DFT results

Ca2LuO6Ru [P21/c, monoclinic] | DFT (r2SCAN) | calculated energy band gap 1.16 eV
BN [Fmm2, orthorhombic] | r2SCAN+rVV10 | calculated monolayer band gap 5.20 eV | calculated minimum direct band gap of the monolayer 5.36 eV
Ag16Ge8Mg7PbSe32 [P-4, tetragonal] | HSEsol | magnetization M 0.00 μ_B/atom
Ga6Y [P4/nbm, tetragonal] | DFT (r2SCAN) | ε1 at 633 nm -1.5 | ε2 at 633 nm 37
Ru2Ta6Ti [C2/m, monoclinic] | DFT (r2SCAN) | ωp 4.83 eV | Fermi-surface rms average of vF 4.97 ×10⁵ m/s | interconnect figure of merit ρλ 11.2 ×10⁻¹⁶ Ω m² | min. plasma freq. 4.03 eV | Drude plasma energy (maximum over directions) 5.87 eV | ρ × λ (best axis) 7.39 ×10⁻¹⁶ Ω m²
Cu2CdGeTe2S2 [C2], Li on Cd's site, in the growth that favours it most | r2SCAN with HSE06 band edges | formation energy with the Fermi level at midgap 0.20 eV
NiO8S2Sr [R-3, rhombohedral] | r2SCAN+U | calculated minimum direct band gap 4.78 eV
orthorhombic O3PrSc, on the r2SCAN structure | G0W0@HSE06 (remark: 4f levels left out) | calculated minimum direct band gap 7.29 eV [lab value: band gap 4.74 eV]